crystal, space group, case, theory, result
C2H4Sb4, P21/c, -, rVV10, lowest optical phonon at the zone centre (negative if imaginary) 18.46 cm⁻¹
orthorhombic HfNTe, #59, -, r2SCAN+rVV10, states at the Fermi level 0.28 per eV per atom
monoclinic MnGe₂F₆, #14, at T = 300 K, r2SCAN+U, lattice thermal conductivity (a) 1.0 W/(m K); lattice thermal conductivity (b) 0.69 W/(m K); lattice thermal conductivity (c) 1.4 W/(m K)
orthorhombic Sc₂InSe₄, #63, -, r2SCAN meta-GGA, daylight through a 10 nm film 45 %; width of hyperbolic range 0.22 eV; mean interband ε2 from 800 to 2500 nm 3.1
trigonal Mn₂Co₃Ge, #164, -, r2SCAN meta-GGA, mean Bader basin volume (Mn) 10.2 Å³; mean Bader basin volume (Co) 11.8 Å³; mean Bader basin volume (Ge) 13.2 Å³
Cs2RbP2, C2/c, -, r2SCAN+rVV10, site moments (Cs) 0.03 μB; site moments (P) 0.15 μB
orthorhombic KH₃Se₂O₆ (potassium trihydrogen selenite), #60, -, r2SCAN+D4, lattice constant a 15.984 Å; lattice constant b 6.135 Å; lattice constant c 6.282 Å
orthorhombic TlTaS₃, #62, hydrogen at an interstitial site (Hᵢ), r2SCAN with HSE06 band edges, transition level below conduction band (+1/0) 0.00 eV